Computed values

1. Sr2MnZrO6 in Fm-3m, No. 225: r²SCAN+U Curie Weiss temperature -100 K